{"compound": "Y-Zr-Sn compound Y3Zr2Sn3", "space_group": "P63/mcm, No. 193", "system": "(0001) slab", "method": "RPBE", "remark": "on (0001), next to Zr", "RPBE energy barrier for dissociative chemisorption of CH4(g) [eV]": 0.68, "RPBE energy of the CH4 dissociation transition state relative to the gas-phase molecule and clean surface [eV]": 0.68}